DFT (r2SCAN) predicts that CoPd5Te (P4/mmm) has a magnetic moment per atom of 0.00 μB per atom.

DFT (r2SCAN) gives BiMgTiO5 (P21/c) a magnetic moment per atom of 0.00 μB per atom.

DFT-PBEsol predicts that LaYPt4Ni6 (Immm) (in the ferromagnetic phase) has a magnetic moment per atom of 0.14 μB per atom.

DFT (r2SCAN) gives Sr2UCu2S5 (010) (C2/m) (film thickness 3.9 Å) a magnetic moment per atom of 0.20 μB per atom.